First-principles data

tetragonal ordered BeSe0.5Te0.5 [I-42d, no. 122] was studied in GFN1-xTB (tight binding), where its Hill-averaged shear modulus GH equals 62.34 GPa, its E_VRH equals 150.3 GPa, its C11 equals 143.7 GPa, its C12 equals 56.82 GPa, its C13 equals 55.88 GPa and its C33 equals 142.0 GPa. rock-salt CsCl [Fm-3m] was studied in vdW-DF2, where its Hill-averaged shear modulus GH equals 10.67 GPa, its E_VRH equals 27.69 GPa, its C11 equals 52.94 GPa, its C12 equals 7.61 GPa and its C44 equals 6.10 GPa. When CsCl (Pm-3m) is measured, the Young's modulus is 25 GPa. When CsCl (cubic, Pm-3m) is measured, the shear modulus is 10 GPa (polycrystal, 293 K). Yb2O2Te [P-3m1] (at 3 GPa) was studied in PET-OMat-S (machine-learned potential), where its Hill-averaged shear modulus GH equals 60.64 GPa, its E_VRH equals 154.8 GPa, its C11 equals 179.7 GPa, its C12 equals 84.19 GPa, its C13 equals 74.87 GPa and its C33 equals 214.5 GPa. Within PET-MAD-S 1.6 (machine-learned potential), hexagonal ZrNbSiC [P-6m2, no. 187] is found to have a Hill-averaged shear modulus GH of 101.2 GPa, an E_VRH of 255.1 GPa, a C11 of 280.0 GPa, a C12 of 128.6 GPa, a C13 of 120.6 GPa and a C33 of 295.8 GPa. Within GAM, orthorhombic CdHg2S2Se [Cmc21, no. 36] is found to have a Hill-averaged shear modulus GH of 14.71 GPa, an E_VRH of 39.35 GPa, a Hill-averaged Poisson ratio of 0.337, a polycrystalline P-wave velocity of 3.106 km s⁻¹, a polycrystalline shear wave velocity of 1.539 km s⁻¹ and a θD from elastic constants of 166.9 K. Within PET-OMat-S (machine-learned potential), Ga4AlAsSb4 [Imm2] is found to have a Hill-averaged shear modulus GH of 29.89 GPa, an E_VRH of 74.03 GPa, a Hill-averaged Poisson ratio of 0.238, a Vickers hardness HV from an empirical formula of 4.514 GPa, a polycrystalline P-wave velocity of 4.169 km s⁻¹ and a polycrystalline shear wave velocity of 2.444 km s⁻¹. tetragonal ordered K0.5Na0.5AlSi [P4mm, no. 99] was studied in MACE-MPA-0 (machine-learned potential), where its Hill-averaged shear modulus GH equals 18.13 GPa, its E_VRH equals 46.28 GPa, its C11 equals 63.56 GPa, its C12 equals 19.44 GPa, its C13 equals 23.30 GPa and its C33 equals 51.45 GPa. cubic LiZrCoSi [P-43m, no. 215] was studied in MACE-MPA-0 (machine-learned potential), where its Hill-averaged shear modulus GH equals 58.73 GPa, its E_VRH equals 153.1 GPa, its highest Γ-point phonon frequency of the simulation cell equals 544.8 cm^-1, its energy per atom referenced to the F-43m atomic arrangement equals 146.8 meV/atom, its Hill-averaged Poisson ratio equals 0.303 and its polycrystalline P-wave velocity equals 6.019 km s⁻¹. Within SevenNet-0+D3(BJ) (machine-learned potential), monoclinic bismuth niobate (BiNbO4) [P2/c, no. 13] is found to have a Hill-averaged shear modulus GH of 45.03 GPa, an E_VRH of 118.9 GPa, a Hill-averaged Poisson ratio of 0.321, a polycrystalline P-wave velocity of 4.757 km s⁻¹, a polycrystalline shear wave velocity of 2.445 km s⁻¹ and a θD from elastic constants of 342.8 K. tetragonal Ti5ZnCd2 [I4/mmm, no. 139] was studied in PET-OMAD-S (machine-learned potential), where its Hill-averaged shear modulus GH equals 50.99 GPa, its E_VRH equals 131.2 GPa, its C11 equals 141.8 GPa, its C12 equals 93.88 GPa, its C13 equals 72.68 GPa and its C33 equals 159.3 GPa. Within DFT-PBEsol, rock salt lead sulfide is found to have a Hill-averaged shear modulus GH of 33.26 GPa, an E_VRH of 84.31 GPa, a C11 of 149.5 GPa, a C12 of 15.96 GPa, a C44 of 20.02 GPa and a Hill-averaged Poisson ratio of 0.268. Experiment gives it a shear modulus of 31.9 GPa (galena, 298 K, isotropic average), a Young's modulus of 83.3 GPa (galena), a C11 of 127 GPa (galena, single crystal, 298 K), a C12 of 29.8 GPa (cubic), a C44 of 24.8 GPa (cubic) and a Poisson's ratio of 0.267 (isotropic-solid value). tetragonal VIrGa [I4mm, no. 107] was studied in MACE-MPA-0 (machine-learned potential), where its Hill-averaged shear modulus GH equals 84.90 GPa, its E_VRH equals 220.2 GPa, its C11 equals 331.1 GPa, its C12 equals 135.7 GPa, its C13 equals 125.1 GPa and its C33 equals 224.8 GPa. Within PET-OMat-S (machine-learned potential), monoclinic Y6In3PN2 [C2/m, no. 12] is found to have a Hill-averaged shear modulus GH of 43.92 GPa, an E_VRH of 109.1 GPa, a Hill-averaged Poisson ratio of 0.242, a polycrystalline P-wave velocity of 4.777 km s⁻¹, a polycrystalline shear wave velocity of 2.787 km s⁻¹ and a θD from elastic constants of 323.9 K. TiTaWMo [Cmm2] was studied in PET-OMat-S (machine-learned potential), where its Hill-averaged shear modulus GH equals 49.54 GPa, its E_VRH equals 137.3 GPa, its Hill-averaged Poisson ratio equals 0.386, its polycrystalline P-wave velocity equals 4.572 km s⁻¹, its polycrystalline shear wave velocity equals 1.971 km s⁻¹ and its θD from elastic constants equals 260.1 K. trigonal SnSiC [P-3m1, no. 164] was studied in DFT-HSE06, where its Hill-averaged shear modulus GH equals 74.73 GPa, its E_VRH equals 182.3 GPa, its C11 equals 225.8 GPa, its C12 equals 50.59 GPa, its C13 equals 38.07 GPa and its C33 equals 271.1 GPa. Within PET-OMat-S (machine-learned potential), tetragonal VPd [P4/nmm, no. 129] is found to have a Hill-averaged shear modulus GH of 27.17 GPa, an E_VRH of 77.60 GPa, a C11 of 203.5 GPa, a C12 of 197.2 GPa, a C13 of 155.2 GPa and a C33 of 202.0 GPa.